Computed values

K3 Se4 V1 (I-43m) was studied in DD-r2SCANH, where its calculated direct band gap equals 2.773 eV.

Zn2HgSTe2 (Imm2) was studied in HISS, where its calculated direct band gap equals 1.465 eV and its harmonic average of the effective mass of holes over crystal directions equals 0.251 m_e.

ordered AgGa0.5Al0.5O2 (Pnnm) was studied in DFT-HSE06, where its calculated direct band gap equals 2.509 eV.

Within HSE06+D3, C1 Cl1 N1 (R3m) is found to have a calculated direct band gap of 7.686 eV, a Voigt–Reuss–Hill shear modulus of 4.05 GPa, a modulus of elasticity (Hill average) of 10.38 GPa, a C11 of 10.39 GPa, a C12 of 4.01 GPa and a C13 of 0.86 GPa.

Within MN12-SX, C2 Hg1 N2 (I-42d) (pressurized to 6 GPa) is found to have a calculated direct band gap of 6.027 eV.

Within DFT-PBEsol, FeSeO (P21/c) (at 5 GPa) is found to have a calculated direct band gap of 0.624 eV.

Within DFT-HSE06, Na2CdPbS2Se2 (Fmm2) is found to have a calculated direct band gap of 1.303 eV.

Within HSE06+D3(BJ), WSTe (R3m) is found to have a calculated direct band gap of 1.986 eV.

Within HSEsol, the (11-20) surface of K4NaAt5 (R-3m) (7.5 Å film) is found to have a calculated direct band gap of 3.435 eV.

Within DFT (LDA), TlCdRhCl6 (P312) (+0.5% biaxial strain in the (10-10) plane) is found to have a calculated direct band gap of 1.616 eV.

Within DFT-r2SCAN, HgCd3Se2Te2 (R3m) (-2% biaxial strain in the (10-10) plane) is found to have a calculated direct band gap of 0.170 eV.

Within DD-PBE0, Br6 Pb1 Sr1 Tl2 (R3) is found to have a calculated direct band gap of 5.159 eV.

Within DFT-HSE06, boron antimonide (P4_2/mnm) is found to have a calculated direct band gap of 1.338 eV.

Within DSH, C32H26P2O4 (P-1) is found to have a calculated direct band gap of 2.419 eV.

In1 La1 Li2 O4 (I-42m) was studied in DFT-PBEsol, where its calculated direct band gap equals 3.105 eV.

Within DFT-HSE06, La2CuP2O (C2/m) is found to have a calculated direct band gap of 0.501 eV.

Ge2 O8 Si1 Zr1 (Immm) (pressurized to 5 GPa) was studied in DFT-HSE06, where its calculated direct band gap equals 4.553 eV.

Ba3 Nb2 O9 Sr1 (P-3m1) was studied in DFT-HSE06, where its calculated direct band gap equals 4.504 eV.

Zn3SiS2F6 (P-3m1) was studied in HSE06+D3, where its calculated direct band gap equals 4.844 eV.

H6 Rb2 Sn1 (P-3m1) (using the K2SnH6 cell parameters) was studied in DFT-PBEsol, where its calculated direct band gap equals 1.171 eV.

hafnium(IV) sulfide (R-3m) was studied in DFT-HSE06, where its calculated direct band gap equals 2.958 eV.

ordered SrCaSi0.5Ge0.5 (Imma) was studied in PBE0, where its calculated direct band gap equals 1.638 eV.

Within DFT-HSE06, Mg1 Se2 Te4 Zn5 (P3m1) is found to have a calculated direct band gap of 1.659 eV.

Within DFT-r2SCAN, C10H18Br2N4S2Sn (P-1) (at 2 GPa) is found to have a calculated direct band gap of 3.824 eV.